compound  space group  case  theory  remark  calculated band gap [eV]  lab value
beta-CsPbIBr2  -  -  HSE06 hybrid DFT  -  2.15  -
ordered W0.5Mo0.5Se0.5S1.5  P3m1, no. 156  -  HSE06 hybrid DFT  -  1.12  -
CsCuS6  P-1, no. 2  -  r²SCAN0  -  3.00  band gap 2.2 eV
TiVMo2O6  R3, no. 146  +1.2% biaxial strain in the (0001) plane  r2SCAN meta-GGA  doubtful  0.00  -
Y2Pt6Al  C2/m, no. 12  -0.75% biaxial strain in the (001) plane  r2SCAN meta-GGA  -  0.00  -
HfTiVSe6  Cm  +1.5% uniaxial strain along [010]  rev-vdW-DF2  -  0.00  -
β-V2O5  -  -  r²SCAN+rVV10  -  1.80  V2O5 (Pmmn): band gap 2.23 eV
K2BaNpS4  P2/m  -  HSE06 hybrid DFT  -  2.20  -
MgGa2  Pbam, no. 55  -  r2SCAN meta-GGA  -  0.00  -
Ca5Se4Te  I4/m  -2% biaxial strain in the (001) plane  M06  -  3.63  -
C  Immm, no. 71  -  GW (G0W0@r²SCAN)  -  1.77  C (diamond, Fd-3m): band gap 5.6 eV (0 K)
Ca2NiO4  I4/mmm, no. 139  spins alternating (110) planes  HSE06 hybrid DFT  -  0.00  -
CoSn2  I4/mcm  +3% uniaxial strain along [110], other dimensions held  HSE06 hybrid DFT  -  0.00  -
CuVMoO5(TeO3)  P2_1/c, no. 14  -  HSE06 hybrid DFT  -  2.40  -
Ca5Au2Sn  I4/mcm, no. 140  -  r2SCAN meta-GGA  -  0.00  -
YZnPb  P6_3/mmc, no. 194  -2.25% biaxial strain in the (11-20) plane, other dimensions held  r2SCAN meta-GGA  -  0.00  -
Ca2TiTaO6  C2/m, no. 12  -  HSE06 hybrid DFT  -  1.62  -
ordered Mg0.75Hg0.25Te  P-43m, no. 215  -1.5% uniaxial strain along [001]  AM05  -  1.50  -
hexagonal Ga2S3  P61  -2% biaxial strain in the (0001) plane  evGW@r²SCAN  -  3.75  unstrained Ga2S3 (Cc): band gap 2.8 eV
HfTeSe  C2/m, no. 12  at 2 GPa  HSE06+D3(BJ)  -  0.00  -
NiI3  R-3, no. 148  isolated sheet, 1 layer  HSE06+D3(BJ)  -  0.00  -
MnNi7  Fm-3m, no. 225  -1.5% biaxial strain in the (001) plane  HSE06 hybrid DFT  -  0.00  -
TlRu(SO4)2  C2/m, no. 12  -  r2SCAN meta-GGA  -  0.76  -
BaAg2GeSSe3  P1  -2% uniaxial strain along [100]  GW (G0W0@r²SCAN)  -  1.28  -
CuGaSnSeS3  P1  -  HSEsol  -  2.00  -
CdNiRhF6  P-31c, no. 163  -  HSE06 hybrid DFT  -  2.72  -
Sc2GeAt2  R-3m, no. 166  -1% biaxial strain in the (0001) plane  HSE06+D3(BJ)  -  0.36  -
Cs3Tl3PbCl8  R-3m, no. 166  -  r²SCAN+rVV10  -  3.79  -
cristobalite-like GeSe2  I-42d  -  evGW0@r²SCAN  -  2.72  GeSe2 (amorphous): optical gap 2.2 eV (optical absorption)
Cs2CrVS4  Fddd  -  HSE06 hybrid DFT  -  1.12  -
MgLaSn  P4/nmm  (100) surface, 9.2 Å film  HSE06 hybrid DFT  -  0.00  -
Li4Np3S8  R-3m, no. 166  -  HSE06 hybrid DFT  -  2.38  -